Simulation summary

With HSE06+BSE, we obtain for 8H-SiC (under 7.5 GPa pressure) a refractive index at 589 nm with excitons of 2.705. Experimentally, SiC (phase not stated) at ambient pressure has a refractive index of 2.654.
With G0W0+BSE, we obtain for BaPtSeO6 in #149 a refractive index at 589 nm with excitons of 2.090.
Calculations on K2CdSnS4 (potassium cadmium tin sulfide) in #121 with HSE06+BSE yield a refractive index at 589 nm with excitons of 2.474.
With G0W0+BSE, we obtain for Ba6HfO8 (barium hafnium oxide) in #225 a refractive index at 589 nm with excitons of 2.075.